Crystal  Symmetry  System  Method  Result
orthorhombic SrCaGe(100)/monoclinic TiS3(10-1) stack  -  -  r²SCAN+rVV10 with HSE06 band edges  VBO (SrCaGe − TiS3) 0.462 eV; CBO (SrCaGe − TiS3) 0.232 eV
PbGe2Cl6  C2/m  -1% uniaxial strain along [100]  PBE0  calculated bandgap 4.39 eV
PaRhAl5  P4/mmm  (312) surface  DFT (r2SCAN)  work function Φ 3.76 eV
GdNi4B(10-11) surface  P6/mmm  outermost layer half a layer of Gd, subsurface Ni  DFT (r2SCAN)  work function Φ 3.67 eV